First-principles data

When C<sub>20</sub>H<sub>10</sub>Br<sub>2</sub>O<sub>5</sub> (Cc) is calculated with r2SCAN+rVV10, the hull distance is 397 meV/atom, the E<sub>coh</sub> is 5.33 eV/atom and the density is 1.96 g/cc. When ordered CaI<sub>1.5</sub>Cl<sub>0.5</sub> (C2/m) is calculated with r2SCAN+rVV10, the hull distance is 24 meV/atom, the E<sub>coh</sub> is 3.75 eV/atom, the density is 3.60 g/cc and the ΔE<sub>f</sub> with SOC is -2.050 eV/atom. When Rb<sub>2</sub>CaCuF<sub>6</sub> (P4/mmm) is calculated with DFT-r2SCAN, the hull distance is 29 meV/atom, the E<sub>coh</sub> is 4.30 eV/atom and the density is 4.15 g/cc. When CaAg2CuF6 (P21/c) is calculated with DFT-r2SCAN, the hull distance is 52 meV/atom, the E<sub>coh</sub> is 3.95 eV/atom and the density is 5.22 g/cc. We ran r2SCAN+U+rVV10 on V<sub>3</sub>SBr<sub>6</sub>Cl (Cm) and found that its hull distance is 32 meV/atom and its density is 4.24 g/cc. We ran r2SCAN+U+rVV10 on KSrCoBr<sub>5</sub> (C2/c) and found that its hull distance is 66 meV/atom and its density is 3.45 g/cc. When C2H7ClN4S (P21/c) is calculated with r2SCAN+rVV10, the hull distance is 52 meV/atom, the E<sub>coh</sub> is 4.04 eV/atom and the density is 1.65 g/cc. We ran DFT-r2SCAN on AcMg2H7 (P41212) and found that its hull distance is 4 meV/atom, its E<sub>coh</sub> is 2.75 eV/atom, its density is 4.58 g/cc and its ΔE<sub>f</sub> with SOC is -0.424 eV/atom. We ran r2SCAN+rVV10 on NpBr<sub>6</sub>Cl (C2/m) and found that its hull distance is 102 meV/atom, its E<sub>coh</sub> is 2.88 eV/atom, its density is 4.09 g/cc and its ΔE<sub>f</sub> with SOC is -1.003 eV/atom. When CsRb<sub>2</sub>InBi<sub>2</sub> (Ibam) is calculated with r2SCAN+rVV10, the hull distance is 24 meV/atom, the E<sub>coh</sub> is 2.18 eV/atom, the density is 4.96 g/cc and the ΔE<sub>f</sub> with SOC is -0.486 eV/atom. We ran r2SCAN+rVV10 on AlGeS (R-3m) and found that its hull distance is 66 meV/atom, its E<sub>coh</sub> is 4.29 eV/atom and its density is 3.29 g/cc. When PbAcInCl<sub>6</sub> (P4<sub>2</sub>nm) is calculated with r2SCAN+rVV10, the hull distance is 141 meV/atom, the E<sub>coh</sub> is 3.83 eV/atom, the density is 3.94 g/cc and the ΔE<sub>f</sub> with SOC is -1.848 eV/atom. We ran r2SCAN+rVV10 on ZrBr<sub>4</sub> (P2/c) and found that its hull distance is 0.0 meV/atom, its E<sub>coh</sub> is 3.96 eV/atom and its density is 4.25 g/cc. As measured, ZrBr4 (Pa-3) has a cohesive energy of 3.75 eV per atom (heats of formation). As measured, ZrBr4 (phase not stated) has a density of 3.98 g/cm³ (cubic). We ran r2SCAN+rVV10 on C<sub>22</sub>H<sub>16</sub>N<sub>6</sub>O<sub>10</sub>Zn (P-1) and found that its hull distance is 372 meV/atom, its E<sub>coh</sub> is 5.07 eV/atom and its density is 1.81 g/cc. When C14H8AsF8N3S (C2/c) is calculated with r2SCAN+rVV10, the hull distance is 277 meV/atom, the E<sub>coh</sub> is 4.96 eV/atom and the density is 2.02 g/cc. When Cs<sub>4</sub>SrCl<sub>6</sub> (R-3c) is calculated with r2SCAN+rVV10, the hull distance is 15 meV/atom, the E<sub>coh</sub> is 3.67 eV/atom and the density is 3.37 g/cc. When FrSnP (P6<sub>3</sub>mc) is calculated with r2SCAN+rVV10, the hull distance is 29 meV/atom, the density is 6.04 g/cc and the ΔE<sub>f</sub> with SOC is -0.399 eV/atom. We ran r2SCAN+rVV10 on Ba<sub>2</sub>CdUS<sub>5</sub> (Cmc2<sub>1</sub>) and found that its hull distance is 2 meV/atom, its E<sub>coh</sub> is 4.93 eV/atom, its density is 5.43 g/cc and its ΔE<sub>f</sub> with SOC is -1.916 eV/atom. When Mg<sub>5</sub>Al(OH)<sub>13</sub>·4H<sub>2</sub>O (P1) is calculated with r2SCAN+rVV10, the hull distance is 24 meV/atom, the E<sub>coh</sub> is 4.16 eV/atom and the density is 2.00 g/cc. We ran r2SCAN+U on Cs2VH4F10 (P21/c) and found that its hull distance is 0.0 meV/atom and its density is 3.38 g/cc. When Cs<sub>6</sub>AuH<sub>2</sub>Br<sub>3</sub> (C2/m) is calculated with r2SCAN+rVV10, the hull distance is 62 meV/atom, the E<sub>coh</sub> is 2.59 eV/atom, the density is 4.08 g/cc and the ΔE<sub>f</sub> with SOC is -1.110 eV/atom. When C<sub>4</sub>H<sub>8</sub>N<sub>4</sub> (P2<sub>1</sub>/c) is calculated with r2SCAN+rVV10, the hull distance is 200 meV/atom, the E<sub>coh</sub> is 4.35 eV/atom and the density is 1.40 g/cc. We ran DFT-r2SCAN on Li<sub>5</sub>S<sub>2</sub>Cl (P2<sub>1</sub>/c) and found that its hull distance is 43 meV/atom, its E<sub>coh</sub> is 3.49 eV/atom and its density is 1.70 g/cc. We ran r2SCAN+U on Fr<sub>2</sub>KMn<sub>2</sub>F<sub>7</sub> (I4/mmm) and found that its hull distance is 4 meV/atom, its density is 5.54 g/cc and its ΔE<sub>f</sub> with SOC is -2.979 eV/atom.